{"compound": "monoclinic ordered CuGa0.5Al0.5SeS", "space_group": "#5", "method": "r²SCAN", "maximum e_33 over all directions [C/m²]": 0.07, "longitudinal piezoelectric d constant maximised over direction [pC/N]": 0.8, "max. shear d coefficient [pC/N]": 1.6, "magnitude of d_h [pC/N]": 0.1, "maximum longitudinal piezoelectric voltage coefficient g_33* [mV m/N]": 9.9, "max. thickness-mode k² [%]": 0.0}
{"compound": "tetragonal ordered Mg0.25Cd0.75Te", "space_group": "#121", "method": "r2SCAN+rVV10 and r2SCAN", "maximum e_33 over all directions [C/m²]": 0.12, "longitudinal piezoelectric d constant maximised over direction [pC/N]": 3.3, "max. shear d coefficient [pC/N]": 5.7, "magnitude of d_h [pC/N]": 0.0, "maximum longitudinal piezoelectric voltage coefficient g_33* [mV m/N]": 38.7, "max. thickness-mode k² [%]": 0.3}
{"compound": "monoclinic BiS2", "space_group": "#4", "method": "r2SCAN+rVV10 and r2SCAN", "maximum e_33 over all directions [C/m²]": 0.39, "longitudinal piezoelectric d constant maximised over direction [pC/N]": 5.7, "max. shear d coefficient [pC/N]": 7.0, "magnitude of d_h [pC/N]": 5.0, "maximum longitudinal piezoelectric voltage coefficient g_33* [mV m/N]": 28.7, "max. thickness-mode k² [%]": 1.0}
{"compound": "orthorhombic Sr3Mo2N6", "space_group": "#44", "method": "r²SCAN", "maximum e_33 over all directions [C/m²]": 1.82, "longitudinal piezoelectric d constant maximised over direction [pC/N]": 214, "max. shear d coefficient [pC/N]": 213, "magnitude of d_h [pC/N]": 91.6, "maximum longitudinal piezoelectric voltage coefficient g_33* [mV m/N]": 433, "max. thickness-mode k² [%]": 34.4}
{"compound": "phenakite-type LiGaSiO4", "method": "r²SCAN", "maximum e_33 over all directions [C/m²]": 0.11, "longitudinal piezoelectric d constant maximised over direction [pC/N]": 0.6, "max. shear d coefficient [pC/N]": 1.0, "magnitude of d_h [pC/N]": 0.2, "maximum longitudinal piezoelectric voltage coefficient g_33* [mV m/N]": 12.0, "max. thickness-mode k² [%]": 0.1}
{"compound": "monoclinic Ag2SiTe3", "space_group": "#9", "method": "r2SCAN+rVV10 and r2SCAN", "maximum e_33 over all directions [C/m²]": 0.24, "highest e_31,f under substrate clamping [C/m²]": 0.35, "largest energy harvesting figure of merit e_31,f²/ε [GPa]": 1.2}
{"compound": "Ba7Cl2F12", "space_group": "P-6", "method": "r²SCAN", "maximum e_33 over all directions [C/m²]": 0.19, "longitudinal piezoelectric d constant maximised over direction [pC/N]": 3.9, "max. shear d coefficient [pC/N]": 7.7, "magnitude of d_h [pC/N]": 0.0, "maximum longitudinal piezoelectric voltage coefficient g_33* [mV m/N]": 45.8, "max. thickness-mode k² [%]": 0.4}
{"compound": "MgHg3Te4", "space_group": "P-43m", "method": "r2SCAN+rVV10 and r2SCAN", "maximum e_33 over all directions [C/m²]": 0.12, "longitudinal piezoelectric d constant maximised over direction [pC/N]": 3.1, "max. shear d coefficient [pC/N]": 5.4, "magnitude of d_h [pC/N]": 0.0, "maximum longitudinal piezoelectric voltage coefficient g_33* [mV m/N]": 19.5, "max. thickness-mode k² [%]": 0.1}
{"compound": "triclinic NbP2S6", "space_group": "#1", "method": "r2SCAN+rVV10 and HSE06", "maximum e_33 over all directions [C/m²]": 0.29, "longitudinal piezoelectric d constant maximised over direction [pC/N]": 7.4, "max. shear d coefficient [pC/N]": 15.3, "magnitude of d_h [pC/N]": 2.4, "maximum longitudinal piezoelectric voltage coefficient g_33* [mV m/N]": 50.4, "max. thickness-mode k² [%]": 0.8}